Simulation summary

Formula  Space group  Case  Functional  HSE06 energy separation between the deepest anion vacancy level and the nearer band edge [eV]
BiAsS3  P21/c  S vacancy  the study of a defect in HSE06 (with r²SCAN+rVV10's lattice and size correction)  0.90